Simulation summary

r2SCAN+rVV10 shifted to the HSE06 gap run on CsTlWS₄ in P2₁/m finished: refractive index (589 nm, 7° from c) = 2.43, refractive index n_b at 589 nm = 2.59, refractive index (589 nm, nearly ⊥ bc plane) = 2.63
r2SCAN run on Sc₃TiN₄ in Cmmm finished: R at λ = 450 nm = 27 %, R at λ = 550 nm = 23 %, R at λ = 633 nm = 12 %, R at λ = 650 nm = 10 %
HSE06 run on disilicon dinitride oxide (Si₂N₂O) in Cmc2₁, V_Si-F_O complex (remark: the host may rearrange around F_O–v_Si(+1); shallow levels aren't counted) finished: most positive stable net charge = 1 e
r2SCAN run on VNi₄Ga in C2/m finished: principal component of the electric field gradient at the vanadium site = 2.50 ×10²¹ V/m², vanadium electric field gradient (EFG) asymmetry parameter = 0.36, absolute value of eQV_zz/h at the vanadium nucleus = 3.14 MHz, highest zero-field quadrupole resonance frequency of the V nuclei = 0.663 MHz, principal component of the electric field gradient at the gallium site = -3.33 ×10²¹ V/m², gallium electric field gradient (EFG) asymmetry parameter = 0.34
r2SCAN run on Co2VGe in Fm-3m, (331) surface finished: WF = 4.22 eV
r2SCAN run on Ba₂HgF₈ in Immm finished: atomic volume = 15.2 A^3/atom
HSE06 run on Ce₅C₂Br₉ in Pnma finished: calculated E_gap = 2.64 eV
r2SCAN run on ScPd₈ in I4/mmm finished: electronic DOS at the Fermi energy = 1.11 per eV per atom
HSE06 run on Cd₂GeSiAs₄ in I4̄, Al_Si finished: (0/-1) level relative to the valence band maximum = 0.02 eV, (0/-1) level's depth below the conduction band minimum = 0.99 eV
r2SCAN shifted to the HSE06 gap+SOC run on Fr₂KBiF₆ in Fm3̄m finished: optical absorption edge at 10 μm⁻¹ (direct transitions only) = 5.44 eV, direct-transition absorption coefficient α(589 nm) = 0.00 per μm, ideal solar cell efficiency for a 0.5 μm thick absorber with direct absorption only = 0.0 %
r2SCAN+U run on NaV₂O₄ in C2/c finished: calculated E_gap = 0.48 eV
r2SCAN run on TaVMo in P4/nmm finished: imaginary part of the interband dielectric function at 3 eV = 20, imaginary part of the interband dielectric function at 5 eV = 15
PBEsol run on Sc5GeSe5 in P-1, neutral Sc interstitial, 33-atom cell (remark: doubtful: it relaxed to a cell whose proportions differ from the given one's by over 8%) finished: density of states within about 0.4 eV of the Fermi energy = 0.339 states/eV per atom
HSE06 run on B2 NiMn in Pm-3m, +4.5% uniaxial strain along [111] finished: lowest optical phonon frequency at Γ (imaginary shown as negative) = 212.7 cm-1
r2SCAN+U run on YVF₆ in Fm3̄m (remark: has imaginary modes; without LO-TO splitting) finished: highest Γ-point phonon frequency = 639 cm-1
r2SCAN run on TaMo₂S₅Se in P3m1 (remark: doubtful: it includes the strain energy of another functional's geometry) finished: ΔH_f = -1.01 eV/atom
r2SCAN run on orthorhombic silver aluminum oxide(110) finished: surface energy γ = 1.16 J/m2
r2SCAN+rVV10 run on C₄H₂OS₄ in P2₁/c finished: ΔH_f = -0.01 eV/atom
r2SCAN+rVV10 shifted to the HSE06 gap run on AgGaIBr3 in P1 finished: long-wavelength index of refraction = 1.95, electronic part of the relative permittivity (ε_el) = 3.80, RI at 589 nm = 2.01, static electronic birefringence = 0.059, Δn at 589 nm = 0.070, Abbe number (ν_d) = 22
r2SCAN+U+rVV10 run on ZrVBr₆ in P3̄1m finished: mean-field estimate of the ordering temperature = 89 K, Weiss constant θ = -89 K, spin-wave bandwidth = 15 meV, maximum spin wave speed c_max = 15 km s⁻¹, velocity of the slowest spin waves = 1.4 km s⁻¹
r2SCAN+rVV10 shifted to the HSE06 gap run on CsVH₂Br₈ in P1̄ finished: refractive index at 589 nm in a direction 37° from the a axis = 2.23, refractive index at 589 nm for light polarized at 46° to b = 2.38, refractive index at 589 nm for light polarized nearly perpendicular to the ab plane = 2.77
r2SCAN run on YZrCu3 in Cmcm finished: magnetisation μ_0M = 0.043 T, electron spin polarisation at ε_F = 12 %
r2SCAN run on ZrPd₅ in Cmmm finished: bare plasma frequency ω_pl = 4.06 eV, RMS Fermi velocity = 5.90 ×10⁵ m/s, bulk resistivity × electron mean free path = 18.4 ×10⁻¹⁶ Ω m², minimum plasma frequency = 3.62 eV, maximum plasma frequency = 4.32 eV, electrical resistivity times electron mean free path (ρ·λ) for transport along the best axis = 16.4 ×10⁻¹⁶ Ω m²
phonons alone in r2SCAN, at 300 K run on Ru5Rh3 in Pmm2 finished: conduction-electron mean free path at 300 K calculated with r2SCAN plus any correction for spin-orbit interaction = 5.9 nm, electron-phonon resistivity ρ_e-ph at T = 300 K = 11.76 μΩ cm